First-principles data

Sc5SbP4 (Immm) / r²SCAN / unit-cell volume: 401.9 Å³ / number of atoms in the cell: 20
TlCu3Se2 (C2/m) / HSE06 / unit-cell volume (Z = 4): 487.2 Å³
GaRu2MgSc4 (R-3m, #166) / r²SCAN / unit-cell volume (hexagonal axes): 431.3 Å³ / number of atoms in the cell: 24
Sn2Ge7Pb3 (P3m1, #156) / PBE / unit-cell volume (12 atoms): 366.3 Å³